Zr₂Si (dizirconium silicide) [P4/nmm] / PBEsol / density of states within about 0.2 eV of the Fermi level 0.594 states/eV per atom / shear modulus (Hill average) 67.41 GPa / Young's modulus (Hill average) 172.3 GPa / elastic constant C11 175.7 GPa / elastic constant C12 120.6 GPa / elastic constant C13 70.82 GPa
cubic perovskite NbBaO₃ / vdW-DF-cx / density of states within about 0.2 eV of the Fermi level 0.247 states/eV per atom
V₂ZnTe₄ [C2/m] / PBEsol / density of states within about 0.2 eV of the Fermi level 0.333 states/eV per atom / spin polarisation near the Fermi level 42.78 % / largest spin moment on one atom 1.961 μB
NiFeO₃ [R-3] / PBEsol+SOC / density of states within about 0.2 eV of the Fermi level 0.816 states/eV per atom / largest spin moment on one atom 2.461 μB / largest orbital moment on one atom, in size 0.089 μB
Rh₂Nb [Fd-3m] / r2SCAN / density of states within about 0.2 eV of the Fermi level 1.398 states/eV per atom
L12 Pt₃Cr, ε_biax = +2.25% in the (110) plane, all other strains zero / PBEsol / density of states within about 0.2 eV of the Fermi level 1.278 states/eV per atom / mean Fermi velocity 2.822 10⁵ m/s / spin polarisation near the Fermi level 57.74 % / largest spin moment on one atom 2.768 μB / energy relative to the unstrained cell 26.25 meV/atom / mean in-plane stress, positive in tension 12.09 GPa [experimental value: unstrained Pt3Cr (Pm-3m): ordered moment 2.22 μB (for Cr, 300 K, ordered alloy)]
LiGeP₂ [I-42d] / r2SCAN / density of states within about 0.2 eV of the Fermi level 0.725 states/eV per atom
CdPdSr [P-6m2] / BLYP / density of states within about 0.2 eV of the Fermi level 0.459 states/eV per atom
Ni4Pt4Cu [I4/mmm], +1.5% biaxial strain in the (110) plane / PBEsol / density of states within about 0.2 eV of the Fermi level 1.662 states/eV per atom / spin polarisation near the Fermi level -53.24 % / largest spin moment on one atom 0.632 μB / energy relative to the unstrained cell 4.005 meV/atom / mean in-plane stress, positive in tension 3.176 GPa
RePd5Ge [P4/mmm] / PBEsol / density of states within about 0.2 eV of the Fermi level 1.066 states/eV per atom
CuVZr [Imma] / optB88-vdW / density of states within about 0.2 eV of the Fermi level 1.554 states/eV per atom
CuAuHf [P4/nmm] / optB86b-vdW / density of states within about 0.2 eV of the Fermi level 0.489 states/eV per atom
Zr2Ta2CoIrSi4 [C222] / HSE12s / density of states within about 0.2 eV of the Fermi level 0.470 states/eV per atom / spin polarisation near the Fermi level 15.94 % / largest spin moment on one atom 2.030 μB
PdZrSc₂ [P4/mmm], ε_biax = +1% in the (001) plane / LDA (remark: doubtful: the average over energy may be far from the value at the Fermi level itself, and can even change the other way) / density of states within about 0.2 eV of the Fermi level 1.147 states/eV per atom
MoCr4Mg [F-43m] / optPBE-vdW / density of states within about 0.2 eV of the Fermi level 0.481 states/eV per atom
RuNi2Cu2Al5, (110) film, about 8 Å thick (on the ordered crystal's own axes), with Ti for the outermost Al / HSE06 / density of states within about 0.2 eV of the Fermi level 0.335 states/eV per atom
WNb [Fd-3m], uniaxial [001] strain of -2% / HSE06 / density of states within about 0.2 eV of the Fermi level 0.574 states/eV per atom / mean Fermi velocity 8.080 10⁵ m/s / energy relative to the unstrained cell 6.918 meV/atom / uniaxial stress, positive in tension -6.867 GPa
NiCoZr₂ [Amm2], ε = -3% along [001], all other strain components zero / PBEsol / density of states within about 0.2 eV of the Fermi level 0.787 states/eV per atom / mean Fermi velocity 3.236 10⁵ m/s / energy relative to the unstrained cell 9.427 meV/atom / uniaxial stress, positive in tension -6.566 GPa
(110)-oriented ScY₄Se₄ surface [I4/m], 18.5 Å thick film / PBEsol / density of states within about 0.2 eV of the Fermi level 0.756 states/eV per atom
SnPt₆Nb [P4/mmm] / WC / density of states within about 0.2 eV of the Fermi level 0.665 states/eV per atom
δ-tungsten carbide, uniaxial [0001] strain of +2.4% / HSE06 / density of states within about 0.2 eV of the Fermi level 0.075 states/eV per atom / energy relative to the unstrained cell 17.72 meV/atom / uniaxial stress, positive in tension 22.82 GPa
CrMo, film with its surfaces parallel to the (110) planes, approximately 10 Å thick, with W on the outermost Cr sites / rVV10 / density of states within about 0.2 eV of the Fermi level 0.900 states/eV per atom
(100)-oriented W₃Zr₃N₄ surface [C2], 3.9 Å thick film / PBEsol / density of states within about 0.2 eV of the Fermi level 0.569 states/eV per atom
InZr₂N [R3m] / LDA / density of states within about 0.2 eV of the Fermi level 0.438 states/eV per atom / mean Fermi velocity 3.788 10⁵ m/s
(11-20)-oriented ordered Hf₀.₅Ti₀.₅VN₂ surface [R3m], 6.0 Å thick film / r2SCAN+SOC / density of states within about 0.2 eV of the Fermi level 0.549 states/eV per atom
ZnPdLa₂As₂O₂ [P-4m2], uniaxial [100] strain of -0.8% / r2SCAN / density of states within about 0.2 eV of the Fermi level 0.444 states/eV per atom
hcp Fe [P63/mmc] / PBEsol / density of states within about 0.2 eV of the Fermi level 1.186 states/eV per atom / mean Fermi velocity 3.676 10⁵ m/s / shear modulus (Hill average) 203.2 GPa / Young's modulus (Hill average) 504.5 GPa / elastic constant C11 599.6 GPa / elastic constant C12 196.1 GPa [experimental value: Fe (Im-3m): Young's modulus 207 GPa (annealed); Fe (α bcc, Im-3m): shear modulus 82 GPa]
ZrScCu [P4/nmm] / r2SCAN / density of states within about 0.2 eV of the Fermi level 1.114 states/eV per atom
ZrHf₂SeTe₅ [P3m1] / HSE06+D3(BJ) / density of states within about 0.2 eV of the Fermi level 0.165 states/eV per atom
PtLa₂Te [R-3m] / AM05 / density of states within about 0.2 eV of the Fermi level 0.583 states/eV per atom / mean Fermi velocity 2.842 10⁵ m/s
BaLaNiO4 [I4mm] / optB88-vdW / density of states within about 0.2 eV of the Fermi level 0.168 states/eV per atom
ScTaN2 [R3m] / PBEsol / density of states within about 0.2 eV of the Fermi level 0.062 states/eV per atom